Calculated properties

[r²SCAN+rVV10] Sn2Sb2O5 (P21/c): unit cell volume = 1097 Å³, number of formula units Z = 8, volume per atom = 15.23 Å³